Computed values

| Formula | Space group | System | Method | Remark | Result |
|---|---|---|---|---|---|
| Pd<sub>7</sub>Ti | #225 | P = 3 GPa | DFT-r2SCAN | - | atomic volume 14.7 A^3/atom |
| IrSi/Ge(001) | - | - | r²SCAN with HSE06 band edges | - | electron barrier height 0.59 eV; hole barrier height 0.06 eV |
| GeSc | #141 | - | DFT-r2SCAN | - | maximum ρλ over the transport axes 33.5 ×10⁻¹⁶ Ω m² |
| Fe<sub>3</sub>NbTa<sub>2</sub> | #123 | - | DFT-r2SCAN | - | spontaneous magnetization 0.40 T; spin polarisation P(E<sub>F</sub>) 64 % |
| CuLa<sub>2</sub>Sc | #99 | - | DFT-PBEsol | - | lowest Γ-point phonon frequency excluding acoustic modes (imaginary reported as negative) 60.91 cm⁻¹ |
| Co<sub>2</sub>Fe<sub>7</sub> | #164 | neutral Fe vacancy, under Fe-rich growth conditions, 1a site at x = 0, y = 0, z = 0 | DFT-r2SCAN | - | unrelaxed formation energy E<sub>f</sub> 1.97 eV; net magnetic moment change Δμ -1.5 μ_B |
| La<sub>6</sub>S<sub>2</sub>SbTe<sub>3</sub> | #12 | (010)-oriented surface, film thickness 13.0 Å | DFT-HSE06 | doubtful: it includes the strain energy of another functional's geometry | surface formation energy 0.84 J m⁻² |
| ML Bi<sub>2</sub>Te<sub>3</sub> contacted by PdTe<sub>2</sub> | - | - | r²SCAN+rVV10 | - | unrelaxed W<sub>sep</sub> 0.281 J m⁻²; monolayer–substrate separation 3.371 Å; work function Φ of the contact 4.794 eV; vacuum level shift on adding the 2D layer -0.144 eV |